Computed values

Task: estimate the rMS-RPBEl result for HfCu₂BaTe₄ [No. 23].
Answer: volume of the unit cell 545.9 Å³ and number of formula units Z 2

Task: estimate the PET-OMat-S (machine-learned potential) result for CoPt₅Si₂Ge [No. 38].
Answer: volume of the unit cell 264.4 Å³ and number of formula units Z 2

Task: estimate the GFN1-xTB (tight binding) result for 2H-tungsten(IV) sulfide [No. 194] (remark: doubtful: it relaxed to a cell whose proportions differ from the given one's by over 8%).
Answer: volume of the unit cell 102.5 Å³ and number of atoms in the cell 6

Q: What does DFT-r2SCAN give for Zn₂PtV₅ [No. 115]?
A: The volume of the unit cell (8 atoms) is 107.3 Å³ and the volume per atom is 13.41 Å³.

Task: estimate the MACE-MPA-0 (machine-learned potential) result for SnCaSeO₆ [No. 149].
Answer: volume of the unit cell (9 atoms) 118.9 Å³

Task: estimate the DFT (LDA) result for diindium trioxide [No. 148].
Answer: volume of the unit cell (hexagonal axes, 30 atoms) 390.0 Å³

Q: What does DFT-r2SCAN give for V₄ZnO₁₁ [No. 12]?
A: The volume of the unit cell is 353.9 Å³ and the number of formula units Z is 2.

Task: estimate the DFT (LDA) result for AuPt [No. 194].
Answer: volume of the unit cell 63.09 Å³ and number of atoms in the cell 4

Q: What does r2SCAN+U give for NiMgF₄ [No. 65]?
A: The volume of the unit cell (12 atoms) is 132.1 Å³.

Q: What does DFT-r2SCAN give for CuCaOSe [No. 129]?
A: The volume of the unit cell is 159.7 Å³ and the number of atoms in the cell is 8.

Q: What does DFT-PBE give for Zn₂SSe [No. 115]?
A: The volume of the unit cell is 87.37 Å³ and the number of formula units Z is 1.

Task: estimate the DFT-r2SCAN result for PdFeSb₄ [No. 10].
Answer: volume of the unit cell (Z = 1) 132.4 Å³

Task: estimate the DFT-HSE06 result for Cd₂Pb₄Te₅Se [No. 12].
Answer: volume of the unit cell 759.7 Å³ and number of formula units Z 2

Q: What does DFT-PBE give for HfV3Si4 [Pmm2]?
A: The volume of the unit cell (Z = 1) is 115.6 Å³ and the volume per atom is 14.45 Å³.

Task: estimate the DFT-r2SCAN result for WVScO₇ [No. 14].
Answer: volume of the unit cell 1018 Å³, number of formula units Z 8 and volume per atom 12.73 Å³

Task: estimate the DFT-r2SCAN result for Fe₂Ge₂O₇ [No. 12].
Answer: volume of the unit cell 254.3 Å³ and number of formula units Z 2

Q: What does PBE+U give for Ba2FeAlO5 [Imma]?
A: The volume of the unit cell is 525.6 Å³ and the number of atoms in the cell is 36.

Task: estimate the rev-vdW-DF2 result for RuNb₃Ti [No. 160].
Answer: volume of the unit cell (hexagonal axes) 250.3 Å³ and number of atoms in the cell 15

Q: What does DFT-r2SCAN give for MgCrO4 [P-1]?
A: The volume of the unit cell (12 atoms) is 166.4 Å³.

Task: estimate the DFT-PBEsol result for SnPbSeTe [No. 166].
Answer: volume of the unit cell (hexagonal axes, Z = 6) 713.1 Å³

Task: estimate the DFT-PBEsol result for HgCdSSe [P3m1].
Answer: volume of the unit cell (8 atoms) 215.0 Å³ and volume per atom 26.88 Å³

Q: What does SevenNet-0 (machine-learned potential) give for AgAuPdY [No. 119] (remark: doubtful: it relaxed to a cell whose proportions differ from the given one's by over 8%)?
A: The volume of the unit cell (8 atoms) is 157.2 Å³.

Task: estimate the DFT-PBEsol result for Ta₃MgC₄ [No. 166].
Answer: volume of the unit cell (hexagonal axes) 267.6 Å³ and number of atoms in the cell 24

Task: estimate the RPBE result for ordered Sn₀.₅Ge₀.₅O₂ [No. 65].
Answer: volume of the unit cell (12 atoms) 141.0 Å³